- B-Nb2O5 in C2/c: r²SCAN distance to the next valence band 0.16 eV
- CsPaV2O8 in P-3m1: r²SCAN distance to the next valence band 0.00 eV
- O6 Te1 W1 in R-3: r²SCAN distance to the next valence band 0.00 eV
- Ba1 Hf4 O24 P6 in R-3: r²SCAN distance to the next valence band 0.00 eV
- As2 Be1 Rb4 in R-3m: r2SCAN+rVV10 distance to the next valence band 0.12 eV
- Na2 O3 Si1 in Cmc21: r²SCAN distance to the next valence band 0.00 eV
- Cs2Ce(BO3)2 in R-3m: r²SCAN distance to the next valence band 0.41 eV
- C6H15BaO13P3 in P-1: r2SCAN+rVV10 distance to the next valence band 0.18 eV
- YSF in C2/m: r²SCAN distance to the next valence band 0.23 eV
- Ba2 Sn1 in Pnma: r²SCAN distance to the next valence band 0.13 eV
- C10H12N4O3 in P21: r2SCAN+rVV10 distance to the next valence band 0.00 eV
- CsYO2 in P63/mmc: r²SCAN distance to the next valence band 0.09 eV